DFT results

Cd2 Se1 Te1 (space group No. 115), neutral Te vacancy (V_Te), 32-atom supercell, elemental reference states / DFT-PBE / defect formation energy: 2.25 eV